{"formula": "In2Ga3P5", "sg": "Imm2", "xc": "HSE", "maximum distance from Ga to its first-shell neighbors [Å]": 2.409}